[rVV10] trigonal GeSc4STe6 (space group P-3m1) (remark: without LO-TO splitting): top zone-centre optical mode = 254 cm^-1
[SevenNet-l3i5 (machine-learned potential)] MgSc2SiSe6 (space group R-3): lowest optical phonon frequency at Γ (imaginary shown as negative) = 89.09 cm^-1
[DFT-r2SCAN] orthorhombic Pt5LaSi2 (space group Immm): occupation n_3p per Si atom = 2.8, occupied Si 3p band center relative to the Fermi level = -5.10 eV
[DFT-r2SCAN] triclinic Sn2NpLiCl8 (space group P-1), tin-119 Mössbauer spectra: tin isomer shift referenced to SnO2 or CaSnO3 = 4.13 mm/s, ΔE_Q(Sn) = 0.86 mm/s, EFG V_zz (Sn) = -10.4 ×10²¹ V/m², Sn quadrupolar asymmetry parameter η_Q = 0.14
[HSE06 + SOC] rhombohedral GeAs2Se4 (space group R-3m): S (undoped, τ ∝ 1/DOS, 600 K) = -560 μV K⁻¹, S (undoped, τ ∝ 1/DOS, 900 K) = -359 μV K⁻¹
[DFT-r2SCAN] Gd2OSe2 (space group Pnma): rms displacement of Se along the a axis at 298 K = 0.099 Å, √⟨u_b²⟩ of Se at 298 K = 0.090 Å, Se c-axis RMS displacement at 298 K = 0.086 Å
[DFT-r2SCAN] Ti5Co6In (space group P-3m1): bulk modulus B_0 = 162 GPa
[DFT-r2SCAN] MnGa2Al6 (space group P-62m): interband ε_2 at 3 eV = 21, interband ε_2 at 5 eV = 4.1
[PBEsol + SOC] tetragonal Pd2ThGe2 (space group I4/mmm): superconducting energy gap = 0.10 meV, London penetration length = 49 nm, superconducting coherence length = 850 nm, γ (with electron-phonon mass enhancement) = 7.9 mJ/(K² mol of formula units), total DOS at the Fermi level (both spins) = 0.45 per eV per atom, plasma frequency ω_p = 4.9 eV
[r2SCAN+rVV10] zinc-blende ZnTe(110)/orthorhombic BiInO3(010) interface: interface separation energy = 1.02 J m-2, shortest nearest-neighbour distance across the interface = 1.94 Å, interface dipole Δ = 0.32 eV
[DFT-r2SCAN] trigonal PdLaSbO6 (space group P312): phonon free energy at 50 K = 68 meV/atom, phonon free energy at 100 K = 67 meV/atom, phonon free energy at 200 K = 57 meV/atom, phonon free energy at 298 K = 41 meV/atom, phonon free energy at 600 K = -44 meV/atom, phonon free energy at 1000 K = -213 meV/atom
[DFT-HSE06] cubic Co4V3NbSi4 (space group P-43m): theoretical band gap E_g = 1.35 eV
[PET-OMAD-S (machine-learned potential)] tetragonal GaZrSi2 (space group I4/mmm) (remark: without LO-TO splitting): top zone-centre optical mode = 276 cm^-1
[r2SCAN shifted to the HSE06 gap] K2C5O9N8 (space group P-1): direct optical absorption onset E_onset at 1 μm⁻¹ = 3.64 eV, theoretical absorption onset energy minus bandgap = 0.03 eV, direct optical absorption onset E_onset at 10 μm⁻¹ = 3.80 eV, α_dir(589 nm) = 0.00 per μm, photovoltaic efficiency limit of a 0.5 μm film from direct optical transitions = 0.7 %
[DFT-r2SCAN] tetragonal IrLaAsF (space group P4/nmm): interband ε_2 at 3 eV = 16, interband ε_2 at 5 eV = 6.3
[DFT-r2SCAN] hexagonal Sc3Sb2Te (space group P63/mmc): λ = 0.15, relative contribution of the three lowest phonon branches to λ = 7 %, superconducting transition temperature = 0.00 K, anisotropic T_c = 0.00 K, γ (with electron-phonon mass enhancement) = 5.7 mJ/(K² mol of formula units), total DOS at the Fermi level (both spins) = 0.35 per eV per atom
[DFT-r2SCAN] monoclinic SnNiCa (space group C2/m): EFG V_zz (Ca) = -1.93 ×10²¹ V/m², Ca quadrupolar asymmetry parameter η_Q = 0.21, magnitude of the Ca quadrupole coupling constant = 1.91 MHz, maximum calcium nuclear quadrupole resonance (NQR) frequency = 0.407 MHz, EFG V_zz (Ni) = 3.80 ×10²¹ V/m², Ni quadrupolar asymmetry parameter η_Q = 0.75
[r2SCAN+rVV10] rhombohedral Ge2Sb2Se5 (space group R3m): G_H = 17.54 GPa, Young's modulus E in the Hill approximation = 45.05 GPa, elastic stiffness coefficient c11 = 78.84 GPa, elastic stiffness coefficient c12 = 31.38 GPa, elastic stiffness coefficient c13 = 19.62 GPa, elastic stiffness coefficient c33 = 38.95 GPa
[DFT-r2SCAN] cubic RhF3 (space group Fd-3m): electron band mass = 3.20 m0
[DFT-r2SCAN] monoclinic SnCuTbS3 (space group P21/m): first-neighbor distance r(Cu–S) = 2.33 Å, first-neighbor distance r(Sn–S) = 2.67 Å, first-neighbor distance r(Tb–S) = 2.75 Å
[DFT-r2SCAN] CaBe2Ge2-type Ni2CeAs2: avg. Bader charge (Ce) = 1.55 e, avg. Bader charge (Ni) = -0.15 e, avg. Bader charge (As) = -0.63 e
[DFT (LDA)] Ti2Rh6B (space group Fm-3m), Zr substituting for Ti, 1 in 8 (remark: doubtful: it includes the strain energy of another functional's geometry): substitutional energy = -0.59 eV
[optB88-vdW] rhombohedral RbCsH2 (space group R3m): Debye temperature from elastic constants = 170.2 K
[DFT-r2SCAN] Ca2MgNiGa6 (space group P-3m1): elastic stiffness C11 = 122 GPa, elastic stiffness C12 = 49.4 GPa, elastic stiffness C13 = 31.1 GPa, elastic stiffness C33 = 106 GPa, elastic stiffness C44 = 28.9 GPa, elastic stiffness C14 = -14.2 GPa